Formula; Symmetry; Case; Method; Remark; Net magnetic moment [μB/atom]; experiment
Mn3Sn; -; (10-10) film, about 9 Å thick; r²SCAN; -; 2.3; -
RuPtNi2Ge2; P4mm; -; r²SCAN; -; 0.2; -
Ba4CoFeN4; P4/mmm; -; r²SCAN; the magnetic order is undecided; 0.5; -
Pb2FePuO8; Cmmm; -; r²SCAN; -; 0.0; -
Ac2BiNiO6; C2/m; -; r2SCAN+U; -; 0.1; -
Fe5NiRh2; I4/mmm; -; r²SCAN; -; 2.2; -
B2 CoFe; Pm-3m; ε_biax = +2.4% in the (110) plane; r2SCAN+rVV10; -; 2.4; unstrained CoFe (CuZn type, Pm-3m): saturation moment per atom 2.35 μB (0 K, ordered state)
Cs3Ti12Al2Sb6; C2/m; -; r2SCAN+rVV10; -; 0.0; -